r2SCAN+U predicts that Ba3Fe2O7 in Pm has a magnetic moment of 0.00 μB/formula unit.
r2SCAN+SOC predicts that zircon-type erbium phosphate (remark: other calculations of this phase find no net moment) has a magnetic moment of 2.94 μB per formula unit.
DFT (r2SCAN) gives Ga2Mn2Th in I4/mmm a magnetic moment of 0.00 μB/formula unit.
DFT-LDA gives CuZnS2 in P-6m2 (remark: doubtful: differences from other cells or methods may come from unequal k-meshes, smearings or other settings) a magnetic moment of 0.00 μB/formula unit.
hybrid DFT (HSE06) gives Ge2Se in Cmmm a magnetic moment of 0.00 μB/formula unit.
DFT (r2SCAN) gives B2Co3Mn in Fmm2 a total spin moment of 6.61 μB/formula unit.
rSCAN gives CoRu in P63/mmc (remark: other calculations of this phase find no net moment) a magnetic moment of 2.14 μB per formula unit.
r2SCANh gives europium diselenide in I4/mcm (remark: in its own antiferromagnetic order) a magnetic moment of 0.00 μB per formula unit.
DFT (r2SCAN) predicts that layered alpha-lithium aluminate has a total spin moment of 0.00 μB per formula unit.
r2SCAN+rVV10 gives GeSiTe4Tl2 in I-42m a magnetic moment per formula unit of 0.00 μB.
DFT (r2SCAN) gives BaGa3Ge15In5Sr3 in R3 a total magnetic moment per formula unit of 0.00 μB.
r2SCAN+U+rVV10 gives Cl6CuNaTl in C2 a total spin moment of 0.00 μB per formula unit.
DFT (r2SCAN) gives Ir3Se2Te4 in P-1 a magnetic moment of 0.00 μB per formula unit.
MS2 gives inverse spinel cobalt gallate in Imma (remark: in its own antiferromagnetic order) a net magnetic moment per formula unit of 0.00 μB.
DFT (PBE) predicts that BaPd2Sb2 in I4/mmm has a total spin moment of 0.00 μB per formula unit.
r2SCAN+U gives NiO6RuTa in Pmmm a net moment of 0.00 μB per formula unit.
DFT (r2SCAN) predicts that Ag6F14Zn3 in P3 has a net moment of 0.00 μB per formula unit.
DFT (r2SCAN) predicts that B6Rh9Sr2 in P6/mmm has a net magnetic moment of 0.00 μB/formula unit.
DFT (r2SCAN) gives HfNbOs2 in Fm-3m a magnetic moment per formula unit of 0.00 μB.
PBEsol+SOC gives Bi2PrZn3 in P-3m1 (remark: another spin order may be lower) a magnetic moment per formula unit of 2.39 μB.
r2SCAN+rVV10 predicts that U2Mo in I4/mmm has a net moment per formula unit of 0.00 μB.
DFT (r2SCAN) gives La2NaO6Rh in P21/c a magnetic moment per formula unit of 2.0 μB.
r2SCAN+rVV10 predicts that CdHg2S3SeZn in P1 has a net moment per formula unit of 0.00 μB.
r2SCAN+rVV10 gives KSiTe2 in I-42m a total magnetic moment per formula unit of 0.00 μB.